Simulation summary

merwinite (tricalcium magnesium disilicate) by r2SCAN → elastic constant (C11) 138 GPa, elastic constant (C12) 109 GPa, elastic constant (C13) 47.3 GPa, elastic constant (C22) 205 GPa, elastic constant (C23) 62.4 GPa, elastic constant (C33) 244 GPa
Sc6PdC4 in Cmcm by r2SCAN → states at the Fermi level per eV per atom of its element (Sc 3d) 0.11, states at the Fermi level per eV per atom of its element (Pd 4d) 0.025, states at the Fermi level per eV per atom of its element (C 2p) 0.17
Hg₃Se₂S in Imm2 by PBEsol → volume 27.6 Å³ per atom
Zr₂Co₃Ge in P6₃/mmc by r2SCAN → largest spin moment within a sphere 0.79 μB
TiAl3-type HfGa₃ by r2SCAN → plasma frequency 5.52 eV, rms Fermi velocity 9.05 ×10⁵ m/s, resistivity times mean free path 15.1 ×10⁻¹⁶ Ω m², lowest plasma frequency 5.12 eV, highest plasma frequency 5.71 eV, resistivity times mean free path along best axis 14.6 ×10⁻¹⁶ Ω m²
Sc3S4 in C2/m, (100) surface, ending in half a plane of Sc over 2 S by r2SCAN → surface energy 0.93 J/m²
MgAl₂GeO₆ in R3̄ by MACE-MPA-0 (machine-learned potential) (remark: without LO-TO splitting) → highest zone-center phonon 662 cm⁻¹
Sr3CaHf4O12 in Pm by r2SCAN → electron Frohlich coupling 2.62, electron polaron binding 191 meV, electron polaron mass 1.3 m_e, mean longitudinal polar phonon 71 meV
Rb2PdTeS in Imm2 by rev-vdW-DF2 → magnetic moment 0.00 μB per atom
Ta3Mo2Cr in Cmmm by r2SCAN → volume 16.2 Å³ per atom
SnB4S7 in Pmn21, at 600 K by r2SCAN → lattice thermal conductivity 2.3 W/(m K), isotopically pure lattice thermal conductivity 2.3 W/(m K), lattice thermal conductivity in 100 nm grains 1.8 W/(m K), lattice thermal diffusivity 0.98 mm²/s, isochoric heat capacity 2.33 MJ/(m³ K), heat capacity weighted anharmonic linewidth percent of frequency 2.5
Mn4Co3Po in P4mm by r2SCAN (remark: the magnetic order is undecided) → magnetic moment 0.00 μB per atom
ScBiSb₂Se₂Te₄ in Pm by SevenNet-0+D3(BJ) (machine-learned potential) → bulk modulus 36 GPa
TlIn2UBr8 in P2/m by r²SCAN+rVV10 → magnetisation 0.049 T, spin polarisation at Fermi level -23 %
MgHg2CdSe4 in I-42m by HSE06 + SOC → undoped conductivity over relaxation time (a, 600 K) 0.00017 ×10¹⁸ per Ω m s, undoped conductivity over relaxation time (a, 900 K) 0.0093 ×10¹⁸ per Ω m s, undoped conductivity over relaxation time (c, 600 K) 0.00016 ×10¹⁸ per Ω m s, undoped conductivity over relaxation time (c, 900 K) 0.0085 ×10¹⁸ per Ω m s
Ta₅Rh in Cmmm by HSE06 → formation energy -0.26 eV per atom
La₄Ga₃Sn in Pmm2, neutral lanthanum vacancy defect (Vac_{La}) (next to 5 Ga and 2 Sn), 32-atom supercell by PBEsol → density of states within about 0.4 eV of the Fermi level 1.003 states/eV per atom
CaZrNi₂As₂ in P6₃/mmc by HSE06 with spin-orbit coupling → calculated band gap 0.00 eV
PtRuP8F24 in R3m by G0W0 with spin-orbit coupling → calculated band gap 3.73 eV
Tl₂SnO₃ in Pnma, holes by r²SCAN + SOC → Seebeck coefficient at 300 K (doping 1e+18 per cm³) 595 μV/K, Seebeck coefficient at 300 K (doping 1e+19 per cm³) 397 μV/K, Seebeck coefficient at 300 K (doping 1e+20 per cm³) 199 μV/K, Seebeck coefficient at 300 K (doping 1e+21 per cm³) 20 μV/K
barite-type lead sulphate by PBEsol → formation energy -1.52 eV per atom; vs experiment: formation enthalpy = -219.9 kcal/mol (BaSO4 type, 298 K)
CrCoP in Pnma by r2SCAN → log moment slope with log volume 1.72
WTiSiGe3 in C2 by PET-MAD-S 1.6 (machine-learned potential) (remark: without LO-TO splitting) → highest zone-center phonon 337 cm⁻¹
KAgF₄ (potassium tetrafluoroargentate(III)) in I4/mcm, (0 0 1) facet, half a layer of Ag termination above 2 F by r2SCAN → outer atoms move out from slab middle (Ag) -1.17 Å
TbBi₂O₄Br in P4/mmm, hydrogen interstitial (Hᵢ) by HSE06 (remark: 4f levels left out) → transition level above valence band (+1/0) 2.27 eV, transition level below conduction band (+1/0) 0.00 eV
InAsO₃ in R3m, conduction-band electrons by r²SCAN + SOC → Seebeck coefficient at 300 K (doping 1e+18 per cm³) -403 μV/K, Seebeck coefficient at 300 K (doping 1e+19 per cm³) -212 μV/K, Seebeck coefficient at 300 K (doping 1e+20 per cm³) -68 μV/K
Y₆Ir₅ in Immm, (1 0 0) facet by r2SCAN → work function 3.38 eV
RbZn₄P₃ in P4/mmm by HSE06 + SOC → undoped carriers of each sign (600 K) 7e+15 per cm³, undoped carriers of each sign (900 K) 2.8e+17 per cm³
RbCrW₂O₈ in P3̄m1 by r²SCAN+U → magnetic moment 0.00 μB per atom
Al₂O₃ covered by Pt₃Sb by r2SCAN (remark: a learned potential made the glass; this method failed a lab check: effective work function on HfO₂) → effective work function 4.97 eV
EuMn₇O₁₂ in Im3̄ by r²SCAN+U → unscreened plasma energy of free electrons 2.20 eV, least unscreened plasma energy over polarisations 2.13 eV, sunlight absorbed by an opaque piece 69 %, daylight through a 10 nm film 78 %, mean interband ε2 from 800 to 2500 nm 8.5
Zn on top of 3C-SiC (001) by r2SCAN → interface energy 1.84 J/m²